DFT results

* Ba2CoGe (space group Cm): HSE06 (remark: doubtful; another spin order may be lower) total spin moment 1.91 μB/formula unit
* Sr(ClO4)2 (space group C2/m): r²SCAN total spin moment 0.00 μB/formula unit
* Cu2MnSe4 (space group Imma): r²SCAN total spin moment 2.78 μB/formula unit
* Cs2VCl6 (space group Fm-3m): r²SCAN total spin moment 0.00 μB/formula unit
* Tb2OsAl4Si2 (space group I4/mmm): r²SCAN (remark: 4f moments left out) total spin moment 0.00 μB/formula unit
* NbSe5 (space group Cmcm): r²SCAN total spin moment 0.00 μB/formula unit
* Na2AgBiO4 (space group P21/m): r²SCAN total spin moment 0.00 μB/formula unit
* Fe2CoNi (space group P4/mmm): r²SCAN total spin moment 8.26 μB/formula unit
* CaAlRhO4 (space group Pnma): r²SCAN total spin moment 0.00 μB/formula unit
* Mn2Co2RhPtAl2 (space group P-4m2): r²SCAN total spin moment 9.3 μB/formula unit
* NaScPuBr6 (space group P-31c): r2SCAN+rVV10 total spin moment 6.00 μB/formula unit
* BaTiP2 (space group P-3m1): r²SCAN total spin moment 0.00 μB/formula unit
* Zr2NiAl3 (space group R-3m): r²SCAN total spin moment 0.00 μB/formula unit
* YIn(AsO4)2 (space group I-4m2): HSE06 total spin moment 0.00 μB/formula unit
* AuCdSn3 (space group R3m): r²SCAN total spin moment 0.00 μB/formula unit
* NaCl-type thulium monosulphide: r2SCAN+rVV10 (remark: 4f moments left out) total spin moment 0.00 μB/formula unit
* SrPbTi2O6 (space group Imm2): r²SCAN total spin moment 0.00 μB/formula unit
* Sc2W2C3N (space group R-3m): r²SCAN total spin moment 0.00 μB/formula unit
* Y3Ni6Al2 (space group Im-3m): r²SCAN total spin moment 0.00 μB/formula unit
* SrRuCoO6 (space group P-31m): r²SCAN (remark: another spin order may be lower) total spin moment 4.33 μB/formula unit
* NaRuF6 (space group R-3): r²SCAN (remark: other calculations of this phase find no net moment) total spin moment 3.00 μB/formula unit
* PbCaFe2O6 (space group P4/mmm): LAK (remark: another spin order may be lower) total spin moment 7.99 μB/formula unit
* LiVCl3 (space group P63/mmc): PBE total spin moment 0.00 μB/formula unit
* α′-NaV2O5: HSEsol (remark: in its own antiferromagnetic order) total spin moment 0.00 μB/formula unit
* CoHg5O6 (space group P3m1): LAK (remark: another spin order may be lower) total spin moment 3.2 μB/formula unit
* MnCoZn4 (space group P4/mmm): LDA (remark: another spin order may be lower) total spin moment 2.42 μB/formula unit
* titanium silicocarbide (space group P63/mmc): BLYP total spin moment 0.00 μB/formula unit
* cubic perovskite strontium ferrate(IV): r2SCAN+rVV10 total spin moment 3.91 μB/formula unit
* Fe2CoPdB2 (space group Cm): PBEsol (remark: another spin order may be lower) total spin moment 5.35 μB/formula unit
* La4Cu3Si3Br (space group P-6m2): r²SCAN (remark: the magnetic order is undecided) total spin moment 1.22 μB/formula unit
* MnCoPt2Ni2 (space group P2/m): HSE06 (remark: another spin order may be lower) total spin moment 9.16 μB/formula unit
* HfZrVTe2Se4 (space group P1): r2SCAN+D3(BJ) (remark: another spin order may be lower) total spin moment 1.26 μB/formula unit